Simulation summary

PET-OMat-S (machine-learned potential) gives ZrZn2Ga (Fm-3m) a formation enthalpy of -0.05 eV atom⁻¹. r²SCAN predicts that Sr3Al3NbSi2O14 (No. 150) has a formation enthalpy of -3.28 eV atom⁻¹. GGA-PBEsol predicts that AuAlSnSe4 (No. 1) has a formation enthalpy of -0.37 eV atom⁻¹. r²SCAN gives RbLi6TaO6 (R-3m) a formation enthalpy of -2.38 eV atom⁻¹.